Calculated properties

Crystal  Space group  Method  Result
Ca2Cu3AgP4  P-4m2  r²SCAN  electrons per atom (filled shells, Cu 3d) 9.7; band centre from the Fermi level (filled shells, Cu 3d) -3.47 eV; electrons per atom (filled shells, Ag 4d) 9.8; band centre from the Fermi level (filled shells, Ag 4d) -5.30 eV; electrons per atom (filled shells, P 3p) 4.2; band centre from the Fermi level (filled shells, P 3p) -3.67 eV
C10H10FNO3S  #2  r2SCAN+rVV10  electrons per atom (filled shells, C 2p) 2.7; band centre from the valence band top (filled shells, C 2p) -5.15 eV; electrons per atom (filled shells, H 1s) 0.6; band centre from the valence band top (filled shells, H 1s) -5.65 eV; electrons per atom (filled shells, O 2p) 4.7; band centre from the valence band top (filled shells, O 2p) -3.41 eV
Ba6Bi2SbP  #14  r2SCAN+rVV10  electrons per atom (filled shells, Ba 5p) 6.0; band centre from the valence band top (filled shells, Ba 5p) -13.29 eV; electrons per atom (filled shells, Bi 6s) 1.9; band centre from the valence band top (filled shells, Bi 6s) -9.19 eV; electrons per atom (filled shells, Bi 6p) 4.9; band centre from the valence band top (filled shells, Bi 6p) -0.64 eV
Y2GeWO8  #82  r²SCAN  electrons per atom (filled shells, W 5d) 3.1; band centre from the valence band top (filled shells, W 5d) -4.74 eV; electrons per atom (filled shells, O 2p) 4.9; band centre from the valence band top (filled shells, O 2p) -2.38 eV
CrPSe3  #62  r2SCAN+rVV10  electrons per atom (filled shells, Cr 3d) 4.8; band centre from the valence band top (filled shells, Cr 3d) -2.37 eV; electrons per atom (filled shells, P 3p) 2.9; electrons per atom (filled shells, Se 4p) 4.4; band centre from the valence band top (filled shells, Se 4p) -3.37 eV
Ni6GaAl5  #65  r²SCAN  electrons per atom (filled shells, Al 3p) 2.4; band centre from the Fermi level (filled shells, Al 3p) -4.63 eV
MgZrCr  #129  r²SCAN  electrons per atom (filled shells, Zr 4d) 3.3; band centre from the Fermi level (filled shells, Zr 4d) -1.56 eV; electrons per atom (filled shells, Cr 3d) 5.0; band centre from the Fermi level (filled shells, Cr 3d) -2.02 eV
Ag2FeAlO4  #164  r2SCAN+U  electrons per atom (filled shells, O 2p) 5.2; band centre from the valence band top (filled shells, O 2p) -3.70 eV